{"compound": "güggenite (Cu₂MgO₃)", "system": "substitutional P impurity at the Mg site, 1 in every 8 substituted", "method": "r2SCAN", "cell length a [Å]": 4.046, "cell length b [Å]": 9.439, "c-axis lattice parameter [Å]": 3.104, "doped-site bond distance d_avg, averaged over the 6 nearest neighbours [Å]": 1.745, "ΔV_atom/V_atom [%]": -0.829}
{"compound": "UAsS", "space_group": "I4/mmm", "method": "PBEsol", "cell length a [Å]": 3.820, "c-axis lattice parameter [Å]": 15.67, "ρ [g/cm^3]": 10.02, "average distance from each atom to its closest neighbor [Å]": 2.714, "observed": "UAsS (PbFCl type, P4/nmm): density 9.326 g/cm³ (X-ray diffraction)"}
{"compound": "A-type La₂O₃", "system": "uniaxially strained by +1% along [112̄0]", "method": "PBEsol", "cell length a [Å]": 3.897, "c-axis lattice parameter [Å]": 6.021, "ρ [g/cm^3]": 6.777, "average distance from each atom to its closest neighbor [Å]": 2.413, "minimum first-shell distance around La [Å]": 2.351, "first-shell La bond distance (max.) [Å]": 2.718, "observed": "unstrained La2O3 (P-3m1): density 6.51 g/cm³ (theoretical full density); unstrained La2O3 (hexagonal, P-3m1): a = 3.94, c = 6.13 Å"}
{"compound": "In₂Au", "space_group": "Fm3̄m", "system": "substitutional Gd impurity at the In site, 1 in every 16 substituted", "method": "PBEsol", "cell length a [Å]": 6.567, "doped-site bond distance d_avg, averaged over the 4 nearest neighbours [Å]": 2.881, "ΔV_atom/V_atom [%]": 1.322}